Calculated properties

[r2SCAN+rVV10] PuSnBr5 in P21/m, #11: hole mass within layers = 32 m_e, hole density of states mass = 6.7 m_e, effective density of valence states at 300 K = 4.4e+20 per cm³, distance to the next valence band of its spin = 0.00 eV, distance to the valence top of the other spin = 0.69 eV
[r2SCAN+rVV10] NpCl3F in C2/m, #12: hole mass within layers = 4.7 m_e, hole density of states mass = 5.5 m_e, effective density of valence states at 300 K = 3.3e+20 per cm³, distance to the next valence band of its spin = 0.06 eV, distance to the valence top of the other spin = 0.97 eV
[r2SCAN+rVV10] C9H6CoN6O2 in C2/m, #12: hole mass within layers = 29 m_e, hole density of states mass = 11 m_e, effective density of valence states at 300 K = 8.8e+20 per cm³, distance to the next valence band of its spin = 0.00 eV, distance to the valence top of the other spin = 0.16 eV